Computed values

* CuAgAsP3 [P21/c], temperature: 600, bands: hse06, carriers: holes, doping: 19: r2SCAN's bands fitted to HSE06's (with spin-orbit coupling) E_g of the adopted band structure in HSE06 with spin-orbit interaction 0.85 eV
* Ca₂CdSb₂ [Pnma]: r2SCAN's bands fitted to HSE06's (with spin-orbit coupling) E_g of the adopted band structure in HSE06 with spin-orbit interaction 0.43 eV
* chalcopyrite ZnSnAs₂ [I4̄2d]: r2SCAN's bands fitted to HSE06's (with spin-orbit coupling) E_g of the adopted band structure in HSE06 with spin-orbit interaction 0.86 eV
* K3P [P63/mmc]: r2SCAN's bands fitted to HSE06's (with spin-orbit coupling) E_g of the adopted band structure in HSE06 with spin-orbit interaction 0.99 eV
* Ga₄SnSb₂Te [I4̄2m]: r2SCAN's bands fitted to HSE06's (with spin-orbit coupling) E_g of the adopted band structure in HSE06 with spin-orbit interaction 0.52 eV
* Cu₂CdGeSe₂S₂ [C2]: r2SCAN's bands fitted to HSE06's (with spin-orbit coupling) E_g of the adopted band structure in HSE06 with spin-orbit interaction 1.18 eV
* ordered Mg₀.₅Cd₀.₅SnP₂ [I4̄]: r2SCAN's bands fitted to HSE06's (with spin-orbit coupling) E_g of the adopted band structure in HSE06 with spin-orbit interaction 1.71 eV
* CdGe₆Te₇ [R3], temperature: 600, bands: hse06, carriers: holes, doping: 19: r2SCAN's bands fitted to HSE06's (with spin-orbit coupling) E_g of the adopted band structure in HSE06 with spin-orbit interaction 0.43 eV